Compound  Space group  Method  Bulk modulus B [GPa]
NaPS2  Cc  r2SCAN+rVV10  23